Simulation summary

With r²SCAN+rVV10, we obtain for Cs₂RbTl₂Br₇ (No. 139) a colour parameter L* of 41, an a* value of -6, a b* (CIELAB color) of 7 and a colour coordinate C* (CIELAB) of 9.
With r2SCAN meta-GGA, we obtain for NbMo₂Cr (No. 216) a colour parameter L* of 82, an a* value of 2, a b* (CIELAB color) of 1 and a colour coordinate C* (CIELAB) of 2.